Compound, Symmetry, Method, Result
RhSi₃Sr, I4mm, r2SCAN, energy above the ground-state hull 0.0 meV per atom; cohesive energy 4.87 eV per atom; DOS(EF) 0.34 per eV per atom; unenhanced Sommerfeld coefficient γ 4.05 mJ/(mol K²); density ρ 5.04 g cm⁻³
Zr4C3Bi, P63/mmc, "a learned potential, harmonic, on a structure that the potential relaxed and DFT didn't", MLIP ratio of the top to the bottom of the first phonon gap (1 if gapless) 1.45; vibrational zero-point energy calculated with a machine learning force field 58.0 meV per atom; vibrational entropy at 298 K by a learned potential 179.2 J/(mol K)
CuNi₂S₅Te, Cm, PBEsol+DMFT, Sommerfeld coefficient γ 11.106 mJ/(mol K²)
AuCsS, Cmcm, PBEsol, lowest zone-centre optic mode frequency (negative when imaginary) 26.30 cm-1; average linear CTE at 300 K 39.14 ppm/K; mean Gruneisen parameter ⟨γ⟩ (300 K) 1.362; heat capacity at constant pressure (300 K) 74.58 J/(mol K); S(298.15 K) 147.57 J/(mol K)
Ca₂O₆TaW, P2₁/c, r2SCAN+U, isochoric molar heat capacity at 50 K 29 J/(mol K); isochoric molar heat capacity at 100 K 86 J/(mol K); isochoric molar heat capacity at 200 K 161 J/(mol K); isochoric molar heat capacity at 298 K 197 J/(mol K); isochoric molar heat capacity at 600 K 233 J/(mol K); isochoric molar heat capacity at 1000 K 243 J/(mol K)
AlBaMg₂Zn₄, R3̄m, r2SCAN, energy above the ground-state hull 130 meV per atom; cohesive energy 1.96 eV per atom; DOS(EF) 0.42 per eV per atom; unenhanced Sommerfeld coefficient γ 7.92 mJ/(mol K²); density ρ 4.51 g cm⁻³
Pd₂Pt₃V₃, Immm, r2SCAN, energy above the ground-state hull 57 meV per atom; cohesive energy 5.39 eV per atom; DOS(EF) 0.90 per eV per atom; unenhanced Sommerfeld coefficient γ 17.04 mJ/(mol K²); density ρ 13.52 g cm⁻³; DFT+SOC formation energy -0.479 eV per atom
AlBiGe₂, I4̄2d, "r2SCAN+rVV10, harmonic, at constant volume", "constant-volume heat capacity at 298 K (r2SCAN, harmonic approximation) 92.4 J/(mol K)"